Computed values

crystal; symmetry; method; result
ZrHf2Mg; P4mm; GGA-PBEsol; "second-order elastic constant C13 63.10 GPa; second-order elastic constant C33 91.55 GPa; second-order elastic constant C44 61.47 GPa; Voigt-Reuss-Hill Poisson ratio ν_VRH 0.281; polycrystalline longitudinal elastic wave velocity v_l 3.872 km s⁻¹; aggregate shear-wave velocity V_S 2.135 km s⁻¹"
V5Co8; R-3m; GGA-PBEsol; "second-order elastic constant C13 137.8 GPa; second-order elastic constant C33 443.3 GPa; second-order elastic constant C44 96.61 GPa; largest single-site spin moment (m_max) 1.016 μ_B; Voigt-Reuss-Hill Poisson ratio ν_VRH 0.285; polycrystalline longitudinal elastic wave velocity v_l 7.032 km s⁻¹"